Simulation summary

Calculations on NiAuSn4 [P4/mmm] with r²SCAN yield a lattice constant a of 4.531 Å, a lattice constant c of 6.629 Å, a density of 8.915 g/cm³, a mean distance to the nearest neighbour of 2.763 Å and a mean distance from Ni to its 8 nearest neighbours of 2.741 Å.

With r²SCAN+D3(BJ), we obtain for In2Ga6Se7S [P3m1] a lattice constant a of 3.793 Å, a lattice constant c of 32.59 Å, a density of 5.041 g/cm³, a mean distance to the nearest neighbour of 2.484 Å, a shortest distance from In to its first shell of neighbours of 2.593 Å and a longest distance from In to its first shell of neighbours of 2.609 Å.

Calculations on Sc3SiSe2 [Immm] with r²SCAN yield a lattice constant a of 3.860 Å, a lattice constant b of 5.443 Å, a lattice constant c of 11.71 Å, a density of 4.332 g/cm³, a mean distance to the nearest neighbour of 2.691 Å and a shortest distance between two atoms of 2.657 Å.

Calculations on Si replacing P (SiP) in tetragonal H6PNO4 (1 out of 4) with r²SCAN yield a lattice constant a of 7.480 Å, a lattice constant c of 7.643 Å, a mean distance from the doped site to its 4 nearest neighbours of 1.631 Å and a change in volume per atom of 4.116 %.